## Si₁₋ₓGeₓ (x = 0.875)/silicon interface, coherently strained to (001)-oriented Ge
HSE06 + spin-orbit coupling results
band offset CBM(Si) − CBM(Si₀.₁₂₅Ge₀.₈₇₅): -0.789 eV
band offset VBM(Si₀.₁₂₅Ge₀.₈₇₅) − VBM(Si): 0.446 eV
calculated Eg(Si₀.₁₂₅Ge₀.₈₇₅): 0.811 eV
calculated Eg(Si): 0.469 eV

## Ga₂CuRh₄V in P4/mmm, No. 123
r2SCAN results
V 3d PDOS per atom integrated over occupied states: 3.7
band center ε_3d − EF of occupied V states: -2.84 eV
Rh 4d PDOS per atom integrated over occupied states: 8.4
band center ε_4d − EF of occupied Rh states: -3.06 eV
Cu 3d PDOS per atom integrated over occupied states: 9.7
band center ε_3d − EF of occupied Cu states: -2.49 eV

## La₄O₅ in R3̄m, No. 166
r2SCAN results
largest atomic magnetic moment: 0.14 Bohr magnetons
magnetization: 0.01 T
magnitude of the spin polarization at the Fermi level: 45 %
ferromagnetic stabilization energy relative to the lowest competing magnetic order: 42 meV per magnetic atom

## Zn₃Cu₂Mg₄ in C2/m, No. 12
r2SCAN results
remark: metallic, and in good metals electrons carry most of the heat
K/μ: 1.95
longitudinal sound velocity: 4.86 km/s
vt: 2.68 km/s
mean sound speed: 2.99 km/s
ΘD: 348 K
minimum phonon thermal conductivity: 0.87 W/mK